{"compound": "HfTe5 (hafnium pentatelluride)", "space_group": "Cmcm, orthorhombic", "system": "isolated Zr solute atom", "method": "r2SCAN+rVV10", "remark": "it replaces Hf", "solution energy E_sol at solute saturation [eV]": 0.01, "solute-induced volume change [Å³ per solute atom]": 0.8}
{"compound": "CsCl-type ruthenium monosilicide", "system": "isolated Ag solute atom", "method": "DFT-r2SCAN", "remark": "it replaces Si", "solution energy E_sol at solute saturation [eV]": 0.97, "solute-induced volume change [Å³ per solute atom]": 5.1}
{"compound": "cubic Laves phase TaCo2", "system": "isolated Au solute atom", "method": "DFT-r2SCAN", "remark": "it replaces Ta", "solution energy E_sol at solute saturation [eV]": -0.30, "solute-induced volume change [Å³ per solute atom]": -1.0}
{"compound": "TiTaN2", "space_group": "P4/mmm", "system": "dilute O solute on N's site", "method": "DFT-r2SCAN", "solution energy E_sol at solute saturation [eV]": 0.38, "solute-induced volume change [Å³ per solute atom]": 1.5}
{"compound": "1T-HfTe2", "space_group": "P-3m1", "system": "dilute Cu solute", "method": "r2SCAN+rVV10", "remark": "it replaces Hf", "solution energy E_sol at solute saturation [eV]": 1.32, "solute-induced volume change [Å³ per solute atom]": -5.8, "magnetic moment of the solute atom [μ_B]": 0.3}
{"compound": "Mo3Co2N", "space_group": "P4132", "system": "dilute Si solute", "method": "DFT-r2SCAN", "remark": "it replaces Co", "solution energy E_sol at solute saturation [eV]": 0.32, "solute-induced volume change [Å³ per solute atom]": -0.6}
{"compound": "MoN (molybdenum mononitride)", "space_group": "P6_3/mmc, hexagonal", "system": "isolated Al solute atom", "method": "DFT-r2SCAN", "remark": "it replaces Mo", "solution energy E_sol at solute saturation [eV]": 1.47, "solute-induced volume change [Å³ per solute atom]": -2.8}
{"compound": "Mo-Al compound Mo3Al8", "space_group": "C2/m, monoclinic", "system": "isolated Cu solute atom", "method": "DFT-r2SCAN", "remark": "it replaces Al", "solution energy E_sol at solute saturation [eV]": 0.55, "solute-induced volume change [Å³ per solute atom]": -4.1}